Computed values

## K2Ba2Te3 [P4/nmm, #129]
r²SCAN+rVV10 results
E_form: -1.67 eV/atom

## CdAlSbTe [R3m, #160], Si-for-Al substitution (Si_{Al})
DD-RSH-CAM results
E(1+/0) - E_VBM: 1.64 eV
donor ionization energy (1+/0): 0.34 eV
acceptor ionization energy (0/1-): 1.82 eV

## Rb7NbBi2Sb2 [Pmn2_1, #31]
HSE06 results
calculated smallest direct gap: 1.29 eV

## MgO [Fm-3m], C on Mg's site, in the growth that favours it most
r²SCAN with HSE06 band edges results
remark: further charges may be stable
defect formation energy at mid-gap: 5.94 eV

## Co3Ge2Sb [P6/mmm, #191]
r2SCAN results
modulus of elasticity in shear: 105 GPa
Young modulus: 262 GPa

## Li4SnVO6 [C2, #5]
r²SCAN+U results
mh* at 3° from [101]: 3.8 mₑ
hole eff. mass (b direction): 11 mₑ
mh* at 4° from [10−1]: 24 mₑ

## MgMn3Cr8O16 [P-4m2, #115]
Slack's formula on r²SCAN+U's elastic constants results
lattice thermal conductivity at 300 K from the Slack model: 3.5 W/(m·K)

## Zr4CuAu [P4/mmm]
r2SCAN results
single-crystal elastic constant C11: 187 GPa
single-crystal elastic constant C12: 69.3 GPa
single-crystal elastic constant C13: 103 GPa
single-crystal elastic constant C33: 157 GPa
single-crystal elastic constant C44: 67.2 GPa
single-crystal elastic constant C66: 32.6 GPa

## TlLi2BiCl6 [R-3]
HSE06 results
cell volume per atom: 29.7 Å^3/atom

## NaZnSb [P4/nmm]
r2SCAN results
density of states within about 0.2 eV of the Fermi energy: 0.084 states/eV per atom

## TiAs2S6 [R3, #146], biaxially strained by +1.5% in the (0001) plane
LDA results
softest optical mode frequency at q = 0 (negative if unstable): 86.27 cm-1

## Hf2Pt3Cu [P4mm, #99]
r2SCAN results
real part of the relative permittivity at 633 nm: 9.3
dielectric loss factor ε″ at 633 nm wavelength: 7.3

## BaNb2O6 [C2/m]
PBEsol results
εs: 17.0
expt.: BaNb2O6 (orthorhombic): static permittivity = 30 (ceramic, at microwave frequencies)

## melt-quenched amorphous 74SiO2-26TeO2 (mol%)
r²SCAN+rVV10 results
remark: a learned potential made the glass
harmonic heat capacity at 500 K: 0.706 J/g·K
harmonic heat capacity at 600 K: 0.746 J/g·K

## Ba3W2O9 [R-3c, #167], (11-26)-oriented surface
r2SCAN results
surface energy σ: 0.60 J/m2

## Li2FeGeSe4 [Pmn21]
PBEsol results
cell volume per atom: 22.8 Å^3/atom

## Sr2LaGaO5 [Fmmm, #69], mobile holes (h⁺)
r²SCAN + spin-orbit coupling results
thermopower S with 1e+18 carriers/cm³ at 900 K: 768 uV/K
thermopower S with 1e+19 carriers/cm³ at 900 K: 570 uV/K
thermopower S with 1e+20 carriers/cm³ at 900 K: 373 uV/K
thermopower S with 1e+21 carriers/cm³ at 900 K: 188 uV/K

## Mn2PdBi2 [F-43m, #216], compare: mixture
BEEF-vdW results
DFT formation energy E_form (BEEF-vdW): 0.048 eV/atom
formation energy uncertainty from the BEEF-vdW ensemble: 0.201 eV/atom
spread of ΔE = E − E(competing-phase mixture): 53 meV per atom
fraction of the ensemble in which it is lower in energy than the mixture of competing phases: 0.00 %

## Fe2TaTe3 [P2_1/m, #11], absolute temperature 600 K
r²SCAN+rVV10 results
frequency ω at which the normalized cumulative κL of 100 nm grains reaches 50%: 35 cm-1
frequency ω at which the normalized cumulative κL of 100 nm grains reaches 90%: 74 cm-1

## InNb3S6 [P6_3/mcm, #193], (0001)-oriented surface, terminated by a half layer of In over 3 S
r2SCAN results
mean of the two principal surface stresses (tension positive): -0.7 N/m

## La4IrO7 [C2/m, #12]
r2SCAN results
Ir local moment: 0.17 Bohr magnetons

## half-Heusler ScNiSb [F-43m, #216]
r²SCAN+rVV10 results
cell volume per atom: 18.5 Å^3/atom

## C6H10Cu2N20 [P21/c]
r²SCAN+rVV10 results
average QTAIM atomic volume of Cu: 9.9 Å3
average QTAIM atomic volume of C: 8.1 Å3
average QTAIM atomic volume of N: 12.9 Å3
average QTAIM atomic volume of H: 6.0 Å3

## Sr7Zr(BO3)6 [R-3, #148]
r2SCAN results
F_vib including zero-point energy at 50 K: 85 meV per atom
F_vib including zero-point energy at 100 K: 83 meV per atom
F_vib including zero-point energy at 200 K: 73 meV per atom
F_vib including zero-point energy at 298 K: 55 meV per atom
F_vib including zero-point energy at 600 K: -31 meV per atom
F_vib including zero-point energy at 1000 K: -198 meV per atom